| crystal | symmetry | case | functional | result |
|---|---|---|---|---|
| BaBiGaO4 | P21/m | - | r2SCAN+SOC | hole-band spin splitting 0.00 meV; valence-band spin-splitting strength α$_{v}$ 0.00 eV Å; conduction-band spin splitting 0.00 meV; spin-splitting strength α in the conduction band 0.00 eV Å |
| perovskite CrInO$_{3}$ | - | absolute temperature 600 K | r2SCAN+U | median free path of the heat carriers 10 nm; median heat-carrier speed 3.2 km/s; median lifetime of heat-carrying phonons 2.6 ps |
| In$_{5}$Ir$_{4}$Pd | P4/mmm | - | r2SCAN | enthalpy of formation -0.24 eV/atom |
| Ge$_{4}$Ni$_{2}$TiZr | P4mm | - | PBEsol | frequency of the lowest Γ-point optical mode (negative values denote imaginary frequencies) 96.39 cm-1 |
| Ge$_{4}$La$_{2}$Pt$_{3}$Rh | P-4m2 | - | r2SCAN | enthalpy of formation -1.04 eV/atom |
| Pb$_4$Te$_2$SeS | R$\bar{3}$m, rhombohedral | temperature: 300, bands: hse06, carriers: electrons, doping: 19 | AMSET without the carriers' screening of phonons (r2SCAN's bands fitted to HSE06's, with spin-orbit coupling) | AMSET electron drift mobility at T = 300 K 676 cm2/V·s; AMSET-calculated n-type mobility at 300 K along the axis with the second-highest mobility 671 cm2/V·s; fraction of electron scattering due to polar phonons in the pure crystal at 300 K 99 %; polar optical phonon scattering rate of electrons in the pure crystal at 300 K 33.6 per ps; μ$_{n}$ from AMSET at 300 K and 10¹⁹ electrons/cm³ 479 cm2/V·s; electrical conductivity at an electron concentration of 10¹⁹ cm⁻³ and 300 K (AMSET) 768 S/cm |
| Co$_{6}$InSc$_{12}$ | Im-3 | - | r2SCAN | bulk modulus B$_{0}$ 75 GPa |
| Ag5VS4Cl2 | Amm2 | - | r2SCAN shifted to the HSE06 gap | computed blueshift of the absorption onset from the bandgap 0.01 eV; direct absorption edge (α = 10 μm⁻¹) 1.65 eV; direct absorption coefficient at 589 nm 26 per μm; ideal solar cell efficiency for a 0.5 μm thick absorber with direct absorption only 32.6 % |